Simulation summary

Formula  Space group  Method  Result  observed
trigonal BaO3Ti  P-3m1, no. 164  r²SCAN  modulus of rigidity (G) 78.4 GPa; Young's modulus 200 GPa; Poisson's ratio (μ) 0.27; density 5.81 g/cm^3; bulk modulus B 148 GPa; universal anisotropy index (5G_V/G_R + K_V/K_R − 6) 0.43  BaO3Ti (P4mm): Young's modulus 110 GPa (298 K, poled ceramic), density 6.08 g/cm³, bulk modulus 174 GPa; BaO3Ti (tetragonal, P4mm): shear modulus 67 GPa (polycrystal, 293 K, isotropic average from single-crystal data), Poisson's ratio 0.332 (polycrystal, 293 K)
MnFe7  Im-3m  r²SCAN  modulus of rigidity (G) 81 GPa  -
CoNi2Zn  Fm-3m  r²SCAN  modulus of rigidity (G) 51 GPa; Young's modulus 141 GPa  -
triclinic C16H16O14U  P-1, no. 2  r2SCAN+rVV10  modulus of rigidity (G) 10.7 GPa; Young's modulus 27.7 GPa; Poisson's ratio (μ) 0.30; density 2.56 g/cm^3; bulk modulus B 18.0 GPa; universal anisotropy index (5G_V/G_R + K_V/K_R − 6) 6.4  -